Simulation summary

Q: What does r2SCAN+rVV10 give for MoTe₂(0001) (P6₃/mmc) on a MgH₂(110) (P4₂/mnm) substrate, coincidence cell 2?
A: The work per unit area to separate the interface into two free surfaces is 0.273 J/m^2, the shortest nearest-neighbour distance across the interface is 2.95 angstrom and the interface dipole is 0.130 eV.

Task: estimate the r2SCAN+rVV10 result for P42/mnm RuO2(100) on P42/mnm ZnF2(110), fit 3 (remark: this method failed a lab check: work of separation).
Answer: work per unit area to separate the interface into two free surfaces 1.23 J/m^2